Crystal & Space group & Method & Remark & Result \\
\hline
gamma-lithium beryllium silicate & - & DFT (r2SCAN) & signs depend on the cell's orientation & Pockels coefficient (r63) -0.14 pm/V; Pockels coefficient (r52) -0.13 pm/V; Pockels coefficient (r41) -0.04 pm/V \\
orthorhombic Sr2SnS4 & Ama2 & r²SCAN and r²SCAN+rVV10 & signs depend on the cell's orientation & Pockels coefficient (r42) 2.99 pm/V; Pockels coefficient (r23) 2.42 pm/V; Pockels coefficient (r13) -2.35 pm/V; Pockels coefficient (r33) 2.02 pm/V; Pockels coefficient (r51) -1.72 pm/V \\
triclinic Sc4Zr3O12 (scandium zirconate) & P1 & DFT (r2SCAN) & signs depend on the cell's orientation & Pockels coefficient (r63) -0.15 pm/V; Pockels coefficient (r53) 0.12 pm/V; Pockels coefficient (r62) 0.11 pm/V; Pockels coefficient (r13) 0.10 pm/V; Pockels coefficient (r23) -0.08 pm/V; Pockels coefficient (r61) -0.07 pm/V \\
monoclinic Zn2(BO3)(OH) & P21 & DFT (r2SCAN) & signs depend on the cell's orientation & Pockels coefficient (r32) -1.16 pm/V; Pockels coefficient (r12) -0.97 pm/V; Pockels coefficient (r43) -0.86 pm/V; Pockels coefficient (r63) -0.59 pm/V; Pockels coefficient (r22) -0.57 pm/V; Pockels coefficient (r52) -0.47 pm/V \\
SrIn(BF4)F2 & P1 & r²SCAN and r²SCAN+rVV10 & signs depend on the cell's orientation & Pockels coefficient (r43) 0.42 pm/V; Pockels coefficient (r52) -0.31 pm/V; Pockels coefficient (r21) -0.31 pm/V; Pockels coefficient (r42) 0.20 pm/V; Pockels coefficient (r53) 0.19 pm/V; Pockels coefficient (r63) -0.16 pm/V \\
orthorhombic SrScPO & Pmc21 & DFT (r2SCAN) & signs depend on the cell's orientation & Pockels coefficient (r33) 6.77 pm/V; Pockels coefficient (r42) 1.32 pm/V; Pockels coefficient (r23) 1.05 pm/V; Pockels coefficient (r13) 0.54 pm/V; Pockels coefficient (r51) -0.01 pm/V \\
monoclinic Y2Ag2Te3S & Cm & r²SCAN and r²SCAN+rVV10 & signs depend on the cell's orientation & Pockels coefficient (r33) -5.76 pm/V; Pockels coefficient (r11) 4.48 pm/V; Pockels coefficient (r42) -2.31 pm/V; Pockels coefficient (r23) -2.10 pm/V; Pockels coefficient (r31) -1.31 pm/V; Pockels coefficient (r53) -1.18 pm/V \\
monoclinic Na2S4O6·2H2O & C2 & DFT (r2SCAN) & signs depend on the cell's orientation & Pockels coefficient (r43) 2.45 pm/V; Pockels coefficient (r63) -0.87 pm/V; Pockels coefficient (r41) -0.79 pm/V; Pockels coefficient (r12) -0.61 pm/V; Pockels coefficient (r32) 0.55 pm/V; Pockels coefficient (r61) 0.40 pm/V \\
AgCuAl2O4 & P-6m2 & DFT (r2SCAN) & signs depend on the cell's orientation & Pockels coefficient (r22) -0.17 pm/V \\
Hf3O3N2 & Cm & DFT (r2SCAN) & signs depend on the cell's orientation & Pockels coefficient (r21) 0.93 pm/V; Pockels coefficient (r51) 0.27 pm/V; Pockels coefficient (r13) -0.12 pm/V; Pockels coefficient (r33) 0.00 pm/V \\
orthorhombic NbSbO4 & Pna21 & DFT (r2SCAN) & signs depend on the cell's orientation & Pockels coefficient (r13) 15.7 pm/V; Pockels coefficient (r23) -13.1 pm/V; Pockels coefficient (r33) -12.0 pm/V; Pockels coefficient (r51) 5.03 pm/V; Pockels coefficient (r42) -1.75 pm/V \\
rhombohedral AgCN (silver cyanide) & R3m & r²SCAN and r²SCAN+rVV10 & signs depend on the cell's orientation & Pockels coefficient (r22) -1.29 pm/V; Pockels coefficient (r51) 1.04 pm/V; Pockels coefficient (r33) 0.25 pm/V; Pockels coefficient (r13) -0.20 pm/V \\
CaP & P-6m2 & DFT (r2SCAN) & signs depend on the cell's orientation & Pockels coefficient (r22) 1.22 pm/V \\
chalcopyrite CaGeN2 & - & DFT (r2SCAN) & signs depend on the cell's orientation & Pockels coefficient (r63) -3.21 pm/V; Pockels coefficient (r41) -1.79 pm/V \\
monoclinic Ag2Ga2TeS3 & C2 & DFT (r2SCAN) & signs depend on the cell's orientation & Pockels coefficient (r12) 1.48 pm/V; Pockels coefficient (r61) 0.76 pm/V \\
orthorhombic La4O4Se3 & Amm2 & DFT (r2SCAN) & signs depend on the cell's orientation & Pockels coefficient (r51) 8.75 pm/V; Pockels coefficient (r13) 8.47 pm/V; Pockels coefficient (r33) 1.39 pm/V; Pockels coefficient (r23) -0.15 pm/V; Pockels coefficient (r42) -0.15 pm/V \\
Ca2SiB2O7 & P-421m & DFT (r2SCAN) & signs depend on the cell's orientation & Pockels coefficient (r41) -0.41 pm/V; Pockels coefficient (r63) -0.29 pm/V \\
tetragonal Al2GeS & I-42d & DFT (r2SCAN) & signs depend on the cell's orientation & Pockels coefficient (r63) 1.95 pm/V; Pockels coefficient (r41) 1.59 pm/V \\
triclinic ordered Zr0.5Ti0.5O2 & P1 & DFT (r2SCAN) & signs depend on the cell's orientation & Pockels coefficient (r22) -3.00 pm/V; Pockels coefficient (r23) -2.27 pm/V; Pockels coefficient (r33) 2.15 pm/V; Pockels coefficient (r43) -1.07 pm/V; Pockels coefficient (r53) -1.00 pm/V; Pockels coefficient (r32) -0.87 pm/V \\
γ-zirconium phosphate (Zr(H2PO4)(PO4)·2H2O) & - & r²SCAN and r²SCAN+rVV10 & signs depend on the cell's orientation & Pockels coefficient (r43) 1.04 pm/V; Pockels coefficient (r22) -1.03 pm/V; Pockels coefficient (r52) -0.53 pm/V; Pockels coefficient (r32) 0.37 pm/V; Pockels coefficient (r12) 0.33 pm/V; Pockels coefficient (r61) 0.27 pm/V \\
stannite Cu2ZnGeS4 & I-42m & DFT (r2SCAN) & signs depend on the cell's orientation & Pockels coefficient (r41) 3.41 pm/V; Pockels coefficient (r63) 3.01 pm/V \\
monoclinic ScSnF7 & P21 & DFT (r2SCAN) & signs depend on the cell's orientation & Pockels coefficient (r12) -0.52 pm/V; Pockels coefficient (r22) -0.48 pm/V; Pockels coefficient (r32) -0.40 pm/V; Pockels coefficient (r61) 0.19 pm/V; Pockels coefficient (r52) 0.15 pm/V; Pockels coefficient (r43) 0.14 pm/V \\
TlBSe3 & Cc & DFT (r2SCAN) & signs depend on the cell's orientation & Pockels coefficient (r62) 5.69 pm/V; Pockels coefficient (r51) 5.51 pm/V; Pockels coefficient (r13) 4.09 pm/V; Pockels coefficient (r33) -3.80 pm/V; Pockels coefficient (r31) -3.22 pm/V; Pockels coefficient (r11) -3.16 pm/V \\
Zr2Se3S3 & Pm & r²SCAN and r²SCAN+rVV10 & signs depend on the cell's orientation & Pockels coefficient (r11) 3.41 pm/V; Pockels coefficient (r51) -0.61 pm/V; Pockels coefficient (r13) -0.47 pm/V; Pockels coefficient (r31) -0.42 pm/V; Pockels coefficient (r33) -0.31 pm/V; Pockels coefficient (r53) -0.29 pm/V \\